DFT results

YVO4 [I41/amd], Y migration by the vacancy mechanism, charge: 3, path: the easiest by r2SCAN on a learned potential's paths -> migration barrier 2.57 eV
diamond-cubic C, interstitial calcium (Ca_i) diffusion, 2+ charge state, unpaired electrons: 2 by r2SCAN (remark: In r2SCAN a form with the displaced host atom further from the guest, or the host further rearranged, lies up to 0.6 eV below the lowest compact form; If the spin changes on the way, to 0 unpaired electrons, the barrier in r2SCAN could be as low as 2.29 eV, or lower if opposite spins part; If the spin changes on the way, to 0 unpaired electrons, the barrier in HSE06 could be as low as 2.50 eV, or lower if opposite spins part) -> three-dimensional migration energy 2.46 eV
corundum Al2O3, interstitial tantalum (Ta_i) diffusion, 2+ charge state, unpaired electrons: 1 by RPA+ on HSE06's orbitals (remark: this method missed its lab check) -> E_mig for diffusion along [0 0 1] 2.95 eV
ZnS [F-43m], Sn migration by the interstitial mechanism, zinc-blende, charge +2 by HSE06 (remark: In r2SCAN a form with the displaced host atom further from the guest, or the host further rearranged, lies up to 0.2 eV below the lowest compact form) -> three-dimensional migration energy 0.37 eV
GaP, In migration by the interstitial mechanism, zinc-blende, charge +1 by CCSD(T) embedded in RPA+ (remark: The region's orbitals weren't clearly set apart from the rest in both structures, so the two regions may not be alike; The program warned of embedding_orbital_count_uncertain) -> three-dimensional diffusion barrier 1.17 eV
wurtzite AlN, interstitial lanthanum (La_i) diffusion, 3+ charge state by HSE06 (remark: In r2SCAN a form with the displaced host atom further from the guest, or the host further rearranged, lies up to 1.0 eV below the lowest compact form; r2SCAN's value in the smaller cell, where this and the later corrections are taken, differs from the larger cell's by 0.29 eV; this method missed its lab check) -> ΔEm for migration in the (0 0 1) plane 1.62 eV
β-Ga2O3, gallium-vacancy-assisted migration of gallium-site silicon, 2- charge state by r2SCAN (remark: r2SCAN's barrier changed by +0.40 eV from the smaller supercell to the larger, so it may not be converged in the cell's size; this method missed its lab check) -> ΔEm for migration in the (1 0 0) plane 3.12 eV
tetragonal TiSrO3, interstitial molybdenum (Mo_i) diffusion, 6+ charge state by r2SCAN (remark: In r2SCAN a form with the displaced host atom further from the guest, or the host further rearranged, lies up to 0.1 eV below the lowest compact form) -> three-dimensional migration energy 3.28 eV